At the r²SCAN level, CaAlAsO in P63mc shows a largest linear electro-optic coefficient of 1.49 pm/V, a maximum n³r of 23.8 pm/V and a largest n³r divided by the dielectric constant along the field of 2.22 pm/V.

At the r²SCAN and r²SCAN+rVV10 level, TlAgTeO3 in Iba2 shows a largest linear electro-optic coefficient of 1.94 pm/V, a maximum n³r of 24.5 pm/V and a largest n³r divided by the dielectric constant along the field of 1.69 pm/V.

According to r²SCAN and r²SCAN+rVV10, CdZn2Se3 in Cc has a largest linear electro-optic coefficient of 3.29 pm/V, a maximum n³r of 54.1 pm/V and a largest n³r divided by the dielectric constant along the field of 5.62 pm/V.

According to r²SCAN, Mg3WN4 in Pmn21 has a largest linear electro-optic coefficient of 0.90 pm/V, a maximum n³r of 8.98 pm/V and a largest n³r divided by the dielectric constant along the field of 0.99 pm/V.

At the r²SCAN level, RbBi(SCN)4 in P21212 shows a largest linear electro-optic coefficient of 8.59 pm/V, a maximum n³r of 64.5 pm/V and a largest n³r divided by the dielectric constant along the field of 5.11 pm/V.

At the r²SCAN level, Zr2Ni2AlSb in I-42d shows a largest linear electro-optic coefficient of 4.29 pm/V, a maximum n³r of 388 pm/V and a largest n³r divided by the dielectric constant along the field of 14.9 pm/V.

According to r²SCAN+rVV10, clausthalite (lead selenide) has a largest linear electro-optic coefficient of 0.00 pm/V, a maximum n³r of 0.00 pm/V and a largest n³r divided by the dielectric constant along the field of 0.00 pm/V.

At the r²SCAN level, Sr2P6O17 in P21 shows a largest linear electro-optic coefficient of 1.59 pm/V, a maximum n³r of 6.30 pm/V and a largest n³r divided by the dielectric constant along the field of 0.89 pm/V.

At the r²SCAN and r²SCAN+rVV10 level, ordered Cd0.2Zn0.8Te0.8S0.2 in Imm2 shows a largest linear electro-optic coefficient of 4.10 pm/V, a maximum n³r of 83.2 pm/V and a largest n³r divided by the dielectric constant along the field of 8.12 pm/V.

According to r²SCAN and r²SCAN+rVV10, BiGaS3 in Ama2 has a largest linear electro-optic coefficient of 3.68 pm/V, a maximum n³r of 51.6 pm/V and a largest n³r divided by the dielectric constant along the field of 5.97 pm/V.

According to r²SCAN, TeO3 (tellurium trioxide) in P6322 has a largest linear electro-optic coefficient of 0.41 pm/V, a maximum n³r of 4.58 pm/V and a largest n³r divided by the dielectric constant along the field of 0.41 pm/V.

According to r²SCAN, Ba2Ti6O11N2 in Cm has a largest linear electro-optic coefficient of 6.48 pm/V, a maximum n³r of 76.1 pm/V and a largest n³r divided by the dielectric constant along the field of 2.06 pm/V.